the study of adsorption in HSE06 (starting from r²SCAN+rVV10's structures) gives the (01-12) surface of AgSn2Te3 [P-3m1] (slab: large) an adsorption energy of CO by HSE06 of 0.00 eV.